DFT results

Ti₆TeS in #38, superlattice with a 1 + 1 repeat by DFT-LDA => computed energy gap 0.00 eV
ScTaN₂ in #160 by HSE06 hybrid DFT (remark: doubtful) => computed energy gap 0.29 eV
B₇N₄P₃ in #119 by GFN1-xTB (tight binding) => computed energy gap 1.82 eV
CaSO3 in P21/c by GW (G0W0 from PBEsol) => computed energy gap 7.38 eV
K₂AcRu₂O₇ in #139 by HSE06 hybrid DFT => computed energy gap 0.00 eV
Ta₂Ni₉Ag in #123 by r2SCAN meta-GGA => computed energy gap 0.00 eV
Gd₂H₄Se in #166 by HSE06 hybrid DFT => computed energy gap 2.11 eV
KBiW2O8 in C2/c by DD-r²SCANH with spin-orbit coupling => computed energy gap 4.22 eV